First-principles data

r2SCAN shifted to the HSE06 gap run on Ca₃Cu₂Zn₂P₄ [P-3m1, no. 164] finished: calculated onset energy in excess of the band gap Eg = 1.65 eV, direct absorption onset at α = 10 μm⁻¹ = 2.63 eV, 589 nm absorption coefficient due to k-conserving transitions = 0.55 per μm, maximum theoretical PV efficiency for a 0.5-micrometer-thick absorber (direct absorption only) = 4.1 %
r2SCAN+rVV10 shifted to the HSE06 gap run on K₄ScNp₃S₈ [R-3m, no. 166] finished: calculated onset energy in excess of the band gap Eg = 0.09 eV, direct absorption onset at α = 10 μm⁻¹ = 1.79 eV, 589 nm absorption coefficient due to k-conserving transitions = 19 per μm, maximum theoretical PV efficiency for a 0.5-micrometer-thick absorber (direct absorption only) = 30.0 %
r2SCAN+rVV10 shifted to the HSE06 gap run on CuAlAt₄ [I-4, no. 82] finished: calculated onset energy in excess of the band gap Eg = 0.04 eV, direct absorption onset at α = 10 μm⁻¹ = 3.38 eV, 589 nm absorption coefficient due to k-conserving transitions = 0.00 per μm, maximum theoretical PV efficiency for a 0.5-micrometer-thick absorber (direct absorption only) = 9.4 %
r2SCAN+rVV10 shifted to the HSE06 gap run on Ag4I2BrCl [I-42m] finished: calculated onset energy in excess of the band gap Eg = 0.10 eV, direct absorption onset at α = 10 μm⁻¹ = 3.87 eV, 589 nm absorption coefficient due to k-conserving transitions = 0.00 per μm, maximum theoretical PV efficiency for a 0.5-micrometer-thick absorber (direct absorption only) = 10.6 %
r2SCAN shifted to the HSE06 gap run on Mg₂RhH₅ [P4/nmm, no. 129] finished: calculated onset energy in excess of the band gap Eg = 1.23 eV, direct absorption onset at α = 10 μm⁻¹ = 2.63 eV, 589 nm absorption coefficient due to k-conserving transitions = 0.00 per μm, maximum theoretical PV efficiency for a 0.5-micrometer-thick absorber (direct absorption only) = 5.2 %
r2SCAN shifted to the HSE06 gap+SOC run on Rb₃NaCe₂Te₆ [C2/m, no. 12] finished: calculated onset energy in excess of the band gap Eg = 0.08 eV, direct absorption onset at α = 10 μm⁻¹ = 1.66 eV, 589 nm absorption coefficient due to k-conserving transitions = 27 per μm, maximum theoretical PV efficiency for a 0.5-micrometer-thick absorber (direct absorption only) = 31.2 %
r2SCAN+rVV10 shifted to the HSE06 gap run on Bi₃InTe₆ [Cmc2₁, no. 36] finished: calculated onset energy in excess of the band gap Eg = 0.23 eV, direct absorption onset at α = 10 μm⁻¹ = 1.31 eV, 589 nm absorption coefficient due to k-conserving transitions = 66 per μm, maximum theoretical PV efficiency for a 0.5-micrometer-thick absorber (direct absorption only) = 20.1 %
r2SCAN+rVV10 shifted to the HSE06 gap run on AgScTe₂ [P-42₁m, no. 113] finished: calculated onset energy in excess of the band gap Eg = 0.49 eV, direct absorption onset at α = 10 μm⁻¹ = 1.91 eV, 589 nm absorption coefficient due to k-conserving transitions = 39 per μm, maximum theoretical PV efficiency for a 0.5-micrometer-thick absorber (direct absorption only) = 20.0 %
r2SCAN shifted to the HSE06 gap run on GaCrV₃Se₈ [R3m, no. 160] finished: calculated onset energy in excess of the band gap Eg = 0.03 eV, direct absorption onset at α = 10 μm⁻¹ = 0.98 eV, 589 nm absorption coefficient due to k-conserving transitions = 45 per μm, maximum theoretical PV efficiency for a 0.5-micrometer-thick absorber (direct absorption only) = 17.5 %
r2SCAN+rVV10 shifted to the HSE06 gap run on Cu₂CdSnTe₃S [Cm, no. 8] finished: calculated onset energy in excess of the band gap Eg = 0.07 eV, direct absorption onset at α = 10 μm⁻¹ = 1.58 eV, 589 nm absorption coefficient due to k-conserving transitions = 29 per μm, maximum theoretical PV efficiency for a 0.5-micrometer-thick absorber (direct absorption only) = 22.9 %
r2SCAN+rVV10 shifted to the HSE06 gap run on CsNaSbCl₆ [P312, no. 149] finished: calculated onset energy in excess of the band gap Eg = 0.05 eV, direct absorption onset at α = 10 μm⁻¹ = 3.18 eV, 589 nm absorption coefficient due to k-conserving transitions = 0.00 per μm, maximum theoretical PV efficiency for a 0.5-micrometer-thick absorber (direct absorption only) = 3.5 %
r2SCAN shifted to the HSE06 gap run on Li₂CaPaSe₄ [I-4m2, no. 119] finished: calculated onset energy in excess of the band gap Eg = 0.28 eV, direct absorption onset at α = 10 μm⁻¹ = 3.91 eV, 589 nm absorption coefficient due to k-conserving transitions = 0.19 per μm, maximum theoretical PV efficiency for a 0.5-micrometer-thick absorber (direct absorption only) = 11.1 %
r2SCAN shifted to the HSE06 gap run on Li₂CeS₃ [C2/m, no. 12] finished: calculated onset energy in excess of the band gap Eg = 0.13 eV, direct absorption onset at α = 10 μm⁻¹ = 2.56 eV, 589 nm absorption coefficient due to k-conserving transitions = 0.00 per μm, maximum theoretical PV efficiency for a 0.5-micrometer-thick absorber (direct absorption only) = 12.9 %
r2SCAN shifted to the HSE06 gap run on SrRuF₆ [C2, no. 5] finished: calculated onset energy in excess of the band gap Eg = 0.01 eV, direct absorption onset at α = 10 μm⁻¹ = 6.11 eV, 589 nm absorption coefficient due to k-conserving transitions = 0.00 per μm, maximum theoretical PV efficiency for a 0.5-micrometer-thick absorber (direct absorption only) = 2.7 %
r2SCAN+U shifted to the HSE06 gap run on ilmenite-type manganese metastannate finished: calculated onset energy in excess of the band gap Eg = 0.64 eV, direct absorption onset at α = 10 μm⁻¹ = 4.57 eV, 589 nm absorption coefficient due to k-conserving transitions = 0.00 per μm, maximum theoretical PV efficiency for a 0.5-micrometer-thick absorber (direct absorption only) = 5.7 %
r2SCAN shifted to the HSE06 gap run on AgPt₂S₃ [P-3m1, no. 164] finished: calculated onset energy in excess of the band gap Eg = 0.40 eV, direct absorption onset at α = 10 μm⁻¹ = 1.44 eV, 589 nm absorption coefficient due to k-conserving transitions = 39 per μm, maximum theoretical PV efficiency for a 0.5-micrometer-thick absorber (direct absorption only) = 21.0 %
r2SCAN shifted to the HSE06 gap run on Ag3Cu3P2S8 [P1] finished: calculated onset energy in excess of the band gap Eg = 0.29 eV, direct absorption onset at α = 10 μm⁻¹ = 3.23 eV, 589 nm absorption coefficient due to k-conserving transitions = 0.00 per μm, maximum theoretical PV efficiency for a 0.5-micrometer-thick absorber (direct absorption only) = 9.3 %
r2SCAN shifted to the HSE06 gap run on SrCdSbH [P3m1, no. 156] finished: calculated onset energy in excess of the band gap Eg = 0.21 eV, direct absorption onset at α = 10 μm⁻¹ = 2.39 eV, 589 nm absorption coefficient due to k-conserving transitions = 4.1 per μm, maximum theoretical PV efficiency for a 0.5-micrometer-thick absorber (direct absorption only) = 20.6 %
r2SCAN shifted to the HSE06 gap run on CdRuTeO₆ [P-31c, no. 163] finished: calculated onset energy in excess of the band gap Eg = 0.05 eV, direct absorption onset at α = 10 μm⁻¹ = 1.88 eV, maximum theoretical PV efficiency for a 0.5-micrometer-thick absorber (direct absorption only) = 24.2 %
r2SCAN+U shifted to the HSE06 gap run on Li₄Mn₅O₁₀ [P-1, no. 2] finished: calculated onset energy in excess of the band gap Eg = 0.24 eV, direct absorption onset at α = 10 μm⁻¹ = 3.45 eV, 589 nm absorption coefficient due to k-conserving transitions = 0.00 per μm, maximum theoretical PV efficiency for a 0.5-micrometer-thick absorber (direct absorption only) = 5.6 %
r2SCAN+rVV10 shifted to the HSE06 gap run on Ba₄TiSb₄ [P4₂/nmc, no. 137] finished: calculated onset energy in excess of the band gap Eg = 0.06 eV, direct absorption onset at α = 10 μm⁻¹ = 1.50 eV, 589 nm absorption coefficient due to k-conserving transitions = 32 per μm, maximum theoretical PV efficiency for a 0.5-micrometer-thick absorber (direct absorption only) = 30.5 %
r2SCAN+rVV10 shifted to the HSE06 gap run on Na₂PmPuTe₄ [P2/m, no. 10] (remark: 4f levels left out) finished: calculated onset energy in excess of the band gap Eg = 0.20 eV, direct absorption onset at α = 10 μm⁻¹ = 2.59 eV, 589 nm absorption coefficient due to k-conserving transitions = 4.3 per μm, maximum theoretical PV efficiency for a 0.5-micrometer-thick absorber (direct absorption only) = 22.1 %
r2SCAN+U shifted to the HSE06 gap run on CsCeNb2O7 [P4/mmm] finished: calculated onset energy in excess of the band gap Eg = 0.23 eV, direct absorption onset at α = 10 μm⁻¹ = 5.51 eV, 589 nm absorption coefficient due to k-conserving transitions = 0.45 per μm, maximum theoretical PV efficiency for a 0.5-micrometer-thick absorber (direct absorption only) = 14.0 %
r2SCAN+rVV10 shifted to the HSE06 gap run on Sr₆N₂Te₃ [R-3c, no. 167] finished: calculated onset energy in excess of the band gap Eg = 0.37 eV, direct absorption onset at α = 10 μm⁻¹ = 3.15 eV, 589 nm absorption coefficient due to k-conserving transitions = 0.00 per μm, maximum theoretical PV efficiency for a 0.5-micrometer-thick absorber (direct absorption only) = 6.6 %
r2SCAN shifted to the HSE06 gap run on MgTa₂Ir₃Sb₃ [Cc, no. 9] finished: calculated onset energy in excess of the band gap Eg = 0.33 eV, direct absorption onset at α = 10 μm⁻¹ = 2.32 eV, 589 nm absorption coefficient due to k-conserving transitions = 4.6 per μm, maximum theoretical PV efficiency for a 0.5-micrometer-thick absorber (direct absorption only) = 22.1 %
r2SCAN+rVV10 shifted to the HSE06 gap run on K₃Pr₂ErTe₆ [C2/m, no. 12] (remark: 4f levels left out) finished: calculated onset energy in excess of the band gap Eg = 0.81 eV, direct absorption onset at α = 10 μm⁻¹ = 2.80 eV, 589 nm absorption coefficient due to k-conserving transitions = 0.00 per μm, maximum theoretical PV efficiency for a 0.5-micrometer-thick absorber (direct absorption only) = 6.1 %
r2SCAN+rVV10 shifted to the HSE06 gap run on C3H6N10O [P21/c] finished: calculated onset energy in excess of the band gap Eg = 0.08 eV, direct absorption onset at α = 10 μm⁻¹ = 2.63 eV, 589 nm absorption coefficient due to k-conserving transitions = 0.00 per μm, maximum theoretical PV efficiency for a 0.5-micrometer-thick absorber (direct absorption only) = 14.8 %
r2SCAN shifted to the HSE06 gap+SOC run on HgInAlTe₄ [I-4, no. 82] finished: calculated onset energy in excess of the band gap Eg = 0.11 eV, direct absorption onset at α = 10 μm⁻¹ = 2.33 eV, 589 nm absorption coefficient due to k-conserving transitions = 4.2 per μm, maximum theoretical PV efficiency for a 0.5-micrometer-thick absorber (direct absorption only) = 27.8 %
r2SCAN+rVV10 shifted to the HSE06 gap run on AcPtBr [P-3m1, no. 164] finished: calculated onset energy in excess of the band gap Eg = 0.26 eV, direct absorption onset at α = 10 μm⁻¹ = 1.38 eV, 589 nm absorption coefficient due to k-conserving transitions = 20 per μm, maximum theoretical PV efficiency for a 0.5-micrometer-thick absorber (direct absorption only) = 25.3 %
r2SCAN+rVV10 shifted to the HSE06 gap run on Ag₂InGaTe₄ [I-4, no. 82] finished: calculated onset energy in excess of the band gap Eg = 0.11 eV, direct absorption onset at α = 10 μm⁻¹ = 2.15 eV, 589 nm absorption coefficient due to k-conserving transitions = 9.1 per μm, maximum theoretical PV efficiency for a 0.5-micrometer-thick absorber (direct absorption only) = 29.8 %
r2SCAN shifted to the HSE06 gap run on Hf2Pd2InBi [I-42d] finished: calculated onset energy in excess of the band gap Eg = 0.52 eV, direct absorption onset at α = 10 μm⁻¹ = 1.41 eV, 589 nm absorption coefficient due to k-conserving transitions = 48 per μm, maximum theoretical PV efficiency for a 0.5-micrometer-thick absorber (direct absorption only) = 9.0 %
r2SCAN shifted to the HSE06 gap+SOC run on FePtSb₆ [C2/m, no. 12] finished: calculated onset energy in excess of the band gap Eg = 0.07 eV, direct absorption onset at α = 10 μm⁻¹ = 1.44 eV, 589 nm absorption coefficient due to k-conserving transitions = 45 per μm, maximum theoretical PV efficiency for a 0.5-micrometer-thick absorber (direct absorption only) = 10.3 %